Calculated properties

Crystal	Space group	Case	experiment	Theory	Remark	Result
GeTe (germanium(II) telluride)	Pnma	-	-	r²SCAN	-	magnetic moment 0.00 μB per atom
Zr$_4$ZnIn	C2/m	-	-	r²SCAN	-	volume per atom 21.4 Å³/atom
CsFe$_3$(SeO$_3$)$_2$F$_6$	P-3m1	(0001)-oriented surface, terminated by a half layer of Cs over 3 O, from the bulk band edges	-	r2SCAN+U	-	surface ionization potential (IP) 5.77 eV
LaAuIn$_3$	I4mm	-	-	PBEsol	-	elastic tensor component C$_{33}$ 103.5 GPa; elastic tensor component C$_{44}$ 33.25 GPa; ν$_H$ 0.339; isotropic aggregate V$_P$ 3.458 km/s; S-wave velocity of the polycrystalline material 1.705 km/s; Debye temperature Θ$_D$ from the average sound velocity 195.6 K
YSc4	I4/m	(110) surface, 10.4 Å film	-	HSE06	doubtful: it includes the strain energy of another functional's geometry	E$_{surf}$ 1.27 J m-2
YAu on Si(111)	-	-	-	r²SCAN	-	γ$_{int}$ 0.61 J m-2
ZnGaON	Pca21	-	-	r²SCAN	-	elastic stiffness C11 282 GPa; elastic stiffness C12 128 GPa; elastic stiffness C13 101 GPa; elastic stiffness C22 275 GPa; elastic stiffness C23 102 GPa; elastic stiffness C33 311 GPa
epsilon1-tricopper germanide	Pmmn	neutral Cu vacancy defect ($\mathrm{Vac_{Cu}}$), Wyckoff 2a, (x, y, z) = (0.25, 0.25, 0.16), Cu-rich chemical potentials	-	r²SCAN	-	energy of formation with atoms fixed at their unrelaxed positions 0.45 eV; change in net magnetisation 0.0 Bohr magnetons
VOF$_3$ (vanadium trifluoride oxide)	Cm	-	VOF3 (phase not stated): density = 2.459 g/cm³ (293 K, pycnometry)	r2SCAN+rVV10	-	E_above_hull 15 meV/atom; cohesive energy 4.96 eV per atom; mass per unit volume 3.40 g/cm3
CrSnAsO$_6$	P4$_2$nm	T = 600 K	-	r2SCAN+U	-	lattice thermal conductivity (κ$_l$) along [100] 11 W/mK; lattice contribution to the b-axis thermal conductivity 11 W/mK; phonon thermal conductivity parallel to c 13 W/mK
Pd$_2$NiPtSi$_2$	P2$_1$/m	periodic 4/4 multilayer	-	r²SCAN	-	mass per unit volume 10.48 g/cm3; mean NN distance 2.318 Å; a 6.168 Å; cell length b 3.678 Å; c-axis lattice parameter 14.60 Å; cell angle beta (conventional cell) 90.10 degrees
WTaS4	P-6m2	-	-	rev-vdW-DF2	-	elastic tensor component C$_{33}$ 56.52 GPa; elastic tensor component C$_{44}$ 12.17 GPa; ν$_H$ 0.247
ScGaF$_6$	Fm-3m	conduction-band electrons	-	HSE06 + spin-orbit coupling	-	maximum power factor divided by relaxation time at 300 K 11 ×10¹⁰ W/(m K² s)
La$_9$As$_5$O$_5$	P4/n	(001)-oriented surface	-	r²SCAN	on (001), N next to La, H to As and La	DFT-r2SCAN reaction barrier for NH$_3$ dissociation from the adsorbed molecular precursor 0.89 eV; dissociative adsorption barrier of gas-phase NH$_3$ (r2SCAN) 0.18 eV; r2SCAN transition-state energy for NH$_3$ dissociation 0.182 eV
BaAg$_2$BiP	P4/nmm	Mg substitutional on Ag ($\mathrm{Mg_{Ag}}$) (4-fold site), 1 in every 16 substituted	-	HSE06	-	mean density of states in a window of roughly ±0.4 eV centred on E$_F$ 0.171 states/eV per atom
MgZrRuSn	F-43m	-	-	r²SCAN	-	rigidity modulus 50.2 GPa; elastic modulus 134 GPa; transverse contraction ratio 0.34; mass per unit volume 7.82 g/cm3; bulk modulus B 137 GPa; universal anisotropy index A^U 2.5
Ag$_2$In$_2$SeS$_3$	C2	(110)-oriented surface, terminated by Ag over S, from the bulk band edges	-	r2SCAN+rVV10	-	surface ionization potential (IP) 5.64 eV
Ca$_3$Al$_3$Sn$_2$NbO$_{14}$	P321	-	-	PBEsol	-	lowest zone-center optical phonon frequency (negative if imaginary) -58.71 1/cm; average high-frequency dielectric constant 3.851; long-wavelength refractive index n$_∞$ averaged over polarisation directions 1.962; optical anisotropy Δn (n$_e$ − n$_o$) 0.115
MnAl$_2$AsO$_8$	Cmmm	-	-	r2SCAN+U	-	manganese 3d density of states at the Fermi energy per eV per manganese atom 0.12; aluminum 3p density of states at the Fermi energy per eV per aluminum atom 0.005; arsenic 4s density of states at the Fermi energy per eV per arsenic atom 0.001; arsenic 4p density of states at the Fermi energy per eV per arsenic atom 0.005; oxygen 2p density of states at the Fermi energy per eV per oxygen atom 0.36
Ta$_2$Co	I4/mcm	uniaxial ε_[110] = +3%, ε$_⊥$ = 0	-	PBEsol+DMFT	-	largest local d moment surviving at long times in the paramagnet 0.103 Bohr magnetons; largest instantaneous d-shell moment m$_{inst}$ 1.445 Bohr magnetons; mass enhancement m*/m 1.084
Sr$_3$Pr$_4$O$_9$	P-3m1	-	-	r2SCANh	-	mass per unit volume 6.08 g/cm3; E$_{hull}$ (compound itself excluded from the hull) 22 meV/atom
TiN (titanium(III) nitride)	P6$_3$/mmc	-	-	MACE-MPA-0 (machine-learned potential)	-	energy relative to the WC-type phase -50.27 meV/atom
Ca5Cu2Au	I4/mcm	-	-	r²SCAN	-	bulk modulus 37 GPa
Cr$_2$MnRu	Pmmm	-	-	r²SCAN	-	ρλ along the worst axis 16.7 ×10⁻¹⁶ Ω m²; degree of spin polarization of the current 45 %